compound & space group & functional & remark & total magnetic moment [μB per formula unit] \\
\hline
Co₃PdNi₆ & P2₁/m, #11 & PBEsol & another spin order may be lower & 9.20 \\
Fe3Ni2 & R-3m & HSE06 & - & 10.91 \\
HfVO₄ & P4̄2₁m, #113 & LDA+U & another spin order may be lower & 1.00 \\
YOsH6 & R-3m & r²SCAN & another spin order may be lower & 0.98 \\
GdIrSn & Pnma & PBE+U & another spin order may be lower & 7.16 \\
CrB-type HfPt & - & r²SCAN & - & 0.00 \\
CoSn₁₇Se₃₅F & Cm, #8 & LDA & - & 0.00 \\
Cu₂PNS₂ & Cmc2₁, #36 & r²SCAN & - & 0.00 \\
RbVOI₄ & C2/m, #12 & TASK & another spin order may be lower & 1.04 \\
K2LiAlSb2 & Ibam & PBE & - & 0.00 \\
Mg₄Nb₂O₉ & P3̄c1, #165 & r²SCAN & - & 0.00 \\
FeB-type MnB & Pnma, #62 & vdW-DF2 & - & 1.9 \\
La₂O₂S & Pnnm, #58 & r²SCAN & - & 0.00 \\
SrMgGe & Pnma, #62 & r²SCAN & - & 0.00 \\
Ba₂P & Pnma, #62 & r²SCAN & - & 0.95 \\
HfTe₅ & Cmcm, #63 & rev-vdW-DF2 & - & 0.00 \\
AgCdInSe₃ & Cm, #8 & r²SCAN+rVV10 & - & 0.00 \\
Ti₇Bi & I4/mmm, #139 & r²SCAN & - & 0.00 \\
VCoRuSi & P4/nmm, #129 & r²SCAN & - & 2.0 \\
WCr3O8 & Pm & RPBE & another spin order may be lower & 7.53 \\
BaSiN₂ & I222, #23 & HSE06 & - & 0.00 \\
GdTaO₃ & Amm2, #38 & HSE06 & - & 0.00 \\
KCaCrO3 & Cmce & r²SCAN & - & 0.00 \\
NbTe₂ & P2/m, #10 & r²SCAN+rVV10 & - & 0.00 \\